| formula | space group | case | functional | remark | highest phonon wavenumber at q = 0 (without LO–TO splitting) [1/cm] |
|---|---|---|---|---|---|
| AgV3O8 | P2_1/m | - | r2SCAN | without LO-TO splitting | 1012 |
| Zr2Ag3 | P4/nmm | (100)-plane biaxial strain: -2% | PBEsol | without LO-TO splitting | 222 |